DFT results

AuTa₅ (Cmmm, #65) by EAM (force field) (remark: doubtful: it relaxed to a cell whose proportions differ from the given one's by over 8%) => unit cell volume (12 atoms) 219.7 Å³
Th2CuAgP2O2 (P-4m2) by OFR2 => volume of the unit cell 129.9 Å³, number of formula units Z 1